Calculations on CsCdAs [P4/nmm] with r2SCAN+rVV10, harmonic, at constant volume yield a lattice specific heat at 298 K in the harmonic approximation (r2SCAN) of 73.2 J/(mol K). With DFT-r2SCAN, we obtain for AgZn3 [Pmm2, #25] an energy above the convex hull of 8 meV per atom, an E_coh per atom of 1.85 eV/atom, a DOS at the Fermi level of 0.21 per eV per atom, a bare Sommerfeld coefficient of 2.00 mJ/(mol K²) and a crystallographic density D_x of 8.50 g/cm³.